Computed values

DFT-r2SCAN gives tetragonal Mg2IrAg in P4/mmm, #123 a reflectance (450 nm) of 50 %, a reflectance (550 nm) of 63 %, a reflectance (633 nm) of 67 % and a reflectance (650 nm) of 67 %.

PET-OMat-S (machine-learned potential) predicts that tetragonal CoPtNi2 in P4/mmm, #123 has a formation energy of -0.1 eV per atom.

r²SCAN+rVV10 gives monoclinic NiSb2Se4 in C2/m, #12 an electron mass (along a) of 0.60 m_e, an electron mass (along b) of 0.62 m_e and an electron mass (normal to the ab plane) of 20 m_e.

DFT-r2SCAN gives Cs2PaUO6 in Fm-3m a magnetisation of 0.068 T.

r²SCAN+rVV10 gives tetragonal La2SnSb4 in P-4m2, #115 a states at Fermi level with spin-orbit coupling of 0.32 per eV per atom.

DFT-HSE06 gives Rh6Al5Ga3 in Pm a density of states within about 0.4 eV of the Fermi level of 0.358 states/eV per atom.

DFT-r2SCAN predicts that orthorhombic Nb2PdPtGe2 in Pmc2_1, #26 (remark: doubtful: it includes the strain energy of another functional's geometry) has a formation energy of -0.6 eV per atom.

DFT-r2SCAN gives V5Mo4Au in P4/mmm (remark: metallic, and in good metals electrons carry most of the heat) a bulk over shear modulus of 2.95, a longitudinal sound speed of 5.72 km/s, a transverse sound speed of 2.76 km/s, a mean sound speed of 3.11 km/s, a Debye temperature of 378 K and a minimum lattice thermal conductivity of 1.0 W/(m K).

DFT-r2SCAN predicts that tetragonal Sc2MgPd4Ga in P4/mmm, #123 has a volume of 16 Å³ per atom.

DFT-r2SCAN predicts that monoclinic SrHf(PO4)2 in C2/c, #15 has an energy above hull of 4 meV/atom, a cohesive energy of 6.22 eV/atom, a density of 4.55 g/cm³ and a formation energy with spin-orbit coupling of -3.083 eV/atom.

DFT-r2SCAN gives the He interstitial in tetragonal Co14Al in P4_2/mnm, #136 a binding energy of one added He atom of -4.18 eV, a volume that one added He atom takes up of 9.0 Å³ and a change of the cell's net moment with one He atom added of 0.17 μB.

r²SCAN+rVV10 predicts that NaOH·H2O in P-1 has a formation energy of -1.3 eV per atom. Experiment gives NaOH(H2O) (Pbca) a formation enthalpy of -173.24 kcal/mol, or -1.2521 eV/atom.

DFT-HSE06 gives tetragonal strontium tungsten oxide (-3.6% isotropic strain within the (110) plane) a computed band gap of 5.9 eV.

DFT-PBEsol gives CrZrTaC3 in Imm2 a net magnetic moment of 0.3 μB per atom.

DFT-r2SCAN gives tetragonal Nb6MoNi in I4/mmm, #139 a resistivity times mean free path along worst axis of 16.0 ×10⁻¹⁶ Ω m².

DFT-r2SCAN gives hexagonal LaPd5 in P6/mmm, #191 a formation energy of -0.6 eV per atom.